MnBi2 [Pnnm] by PET-OMat-S (machine-learned potential) (remark: not the ground state; without LO-TO splitting) => top optical phonon 201 cm⁻¹
SrAg2S2 [P-3m1] by vdW-DF3-opt1 (remark: without LO-TO splitting) => top optical phonon 259 cm⁻¹
Li2CaSnTe2Se2 [Fmm2] by PBEsol (remark: without LO-TO splitting) => top optical phonon 276 cm⁻¹
Ag2Pb2S3 [C2/m] by r²SCAN (remark: without LO-TO splitting) => top optical phonon 272 cm⁻¹